When the Mg-Pt-Al compound Mg6PtAl2 (P-62m) is calculated with r2SCAN, from the optical spectrum, the Drude plasma frequency is 4.89 eV.
When molybdenum phosphide (P-6m2) (+1.5% biaxial strain in the (10-10) plane) is calculated with PET-OMat-S (machine-learned potential), the lowest zone-centre optic mode frequency (negative when imaginary) is 348.4 cm-1.
When the Pd-In-Al compound Pd2InAl (Fm-3m) is calculated with r2SCAN, for the best-conducting or the mean polarisation, the first plasmon energy E_p (best-conducting or mean polarisation) is 2.21 eV.
We ran r2SCAN on cubic double perovskite Ba2BiSbO6 and found that its m_e* is 0.34 m_e.
When 4H-SiC, doped with 10^20.35 cm⁻³ Al, grown at 1200 °C with anion share 1 is calculated with VASP (PBEsol), the decimal logarithm of the hole number density per cubic centimetre is 20.35, the compensating charge density (log10 of the value in cm⁻³) is 16.73 and the supersaturation (μ − μ_sat) is 0.570 eV.
We ran r2SCAN+rVV10 on Li2ZnSi (lithium zinc silicide) (P6_3/mmc) and found that its ρ_calc is 2.88 g/cm^3, its E_compound − E_competing phases is -39 meV per atom, its E_coh per atom is 2.74 eV atom⁻¹ and its total density of states (TDOS) at E_F is 0.09 per eV per atom.
When KLiCoH5 (potassium lithium cobalt hydride) (Amm2) is calculated with r2SCAN, the volume per atom is 10.9 Å3/atom.
We ran r2SCAN on BaCaAu2Ge2 (barium calcium gold germanide) (P-3m1) and found that its net spin moment is 0.14 μB per atom.